First-principles data

We ran DFT (PBEsol) on L10 NiCu in P4/mmm and found that its unit cell volume (Z = 1) is 21.70 Å³.

When Sn4Pb2S3Te3 in P2/m, No. 10 is calculated with vdW-DF2, the unit cell volume is 407.0 Å³, the number of atoms in the cell is 12 and the volume per atom is 33.92 Å³.

When intermetallic BaSr2Zn in I4/mmm, No. 139 is calculated with r2SCAN+SOC, the cell volume V (Z = 4) is 707.0 Å³.

We ran PET-OMat-S (machine-learned potential) on intermetallic FeCo3 in P6_3/mmc, No. 194 and found that its unit-cell volume (8 atoms) is 88.09 Å³.

We ran r2SCAN meta-GGA on Cd2SbI in I-42d, No. 122 and found that its unit cell volume (Z = 4) is 609.0 Å³ and its volume per atom is 38.06 Å³.

When Rb2UBr6 in P21/c is calculated with HSEsol, the cell volume is 682.4 Å³ and the number of atoms in the cell is 18.

When Mn4AlB4 (manganese aluminum boride) in Immm, No. 71 is calculated with r2SCAN meta-GGA, the unit-cell volume is 164.5 Å³ and the number of atoms in the cell is 18.

We ran PET-MAD-S 1.6 (machine-learned potential) on TaNbCN in P4/mmm, No. 123 and found that its unit-cell volume is 44.00 Å³ and its number of atoms in the cell is 4.

We ran r2SCAN+rVV10 on intermetallic LiNiGa2 in P4/mmm, No. 123 and found that its volume of the conventional unit cell (4 atoms) is 50.80 Å³ and its volume per atom is 12.70 Å³.

We ran r2SCAN+rVV10 on C4H12CuN10O2 in P21/c and found that its unit-cell volume (58 atoms) is 507.5 Å³.

When ScNbCl8 (scandium niobium chloride) in P2, No. 3 is calculated with PBE+D3(BJ), the unit cell volume (Z = 1) is 264.7 Å³ and the volume per atom is 26.47 Å³.

We ran DFT (PBEsol) on NbMo in Cmme and found that its cell volume is 130.5 Å³ and its number of formula units Z is 4.